Calculated properties

- lithium calcium hydride (LiCaH3) [Pm-3m]: PET-OMat-S+D3(BJ) (machine-learned potential) unit cell volume 44.61 Å³, number of formula units Z 1
- MnSi6C5N2 [I-4m2]: r²SCAN volume of the conventional unit cell (Z = 2) 290.4 Å³
- calcium zinc gallium germanide (CaZn2Ga2Ge2) [P-3m1]: PBEsol unit cell volume 140.0 Å³, number of formula units Z 1
- ordered PbSe0.5Te0.5 [I41/amd]: PBEsol volume of the unit cell 496.2 Å³, number of atoms in the cell 16, volume per atom 31.01 Å³
- Ca2InRuO6 [C2/m]: r²SCAN unit-cell volume 245.8 Å³, number of atoms in the cell 20
- Ba2Fe4AsP3 [Amm2]: r²SCAN conventional cell volume 397.6 Å³, number of atoms in the cell 20
- Pt-Ag-Cu compound Pt3Ag2Cu2 [C2/m]: LDA cell volume (14 atoms) 197.3 Å³
- ordered Sc0.5Al0.5N [R-3m]: revPBE unit cell volume (hexagonal axes) 121.6 Å³, number of atoms in the cell 12
- rock-salt lutetium monosulfide: PET-MAD-S 1.6 (machine-learned potential) unit cell volume 155.1 Å³, number of formula units Z 4
- lead niobium hafnium oxide (Pb3Nb2HfO9) [P-3m1]: GAM cell volume V (Z = 1) 211.4 Å³
- rubidium iodide (RbI) [P63/mmc]: r2SCAN+rVV10 cell volume (4 atoms) 194.9 Å³
- sodium copper zirconium oxide (Na2Cu2ZrO4) [C2/m]: HSE06 unit cell volume 235.2 Å³, number of formula units Z 2
- hcp scandium: PBEsol unit cell volume (2 atoms) 47.30 Å³
- C6H10O2S [Pnma]: r2SCAN+rVV10 unit cell volume (Z = 4) 668.8 Å³, volume per atom 8.800 Å³
- indium gallium antimonide (In3GaSb4) [Amm2]: PBE+D3(BJ) unit cell volume 540.7 Å³, number of formula units Z 2, volume per atom 33.79 Å³
- Sr3Ge2N2 [P21/m]: PBEsol conventional cell volume (14 atoms) 303.7 Å³
- Fe-Co compound Fe3Co [Pmma]: PET-OMat-S (machine-learned potential) unit cell volume (Z = 2) 92.01 Å³
- NaCdVO4 [Cmcm]: PBE+U unit cell volume 395.1 Å³, number of formula units Z 4
- TiNb2CN2 [P-3m1]: PBE volume of the conventional unit cell 63.50 Å³, number of atoms in the cell 6
- AlSiTe [C2/m]: rev-vdW-DF2 volume of the conventional unit cell (Z = 4) 326.7 Å³, volume per atom 27.22 Å³
- Ba6Si2OS [R-3]: r2SCAN+rVV10 unit cell volume (hexagonal axes, Z = 3) 1034 Å³, volume per atom 34.45 Å³
- Sr-Mg-Ag-In compound SrMgAg2In2 [C2/m]: r2SCAN+D4 unit cell volume (Z = 2) 295.2 Å³, volume per atom 24.60 Å³
- Sr2BeSi2O7 [P-421m]: r²SCAN unit cell volume (24 atoms) 300.2 Å³, volume per atom 12.51 Å³
- zinc phosphide (Zn4P3) [R-3m]: LDA unit cell volume (hexagonal axes, 21 atoms) 325.1 Å³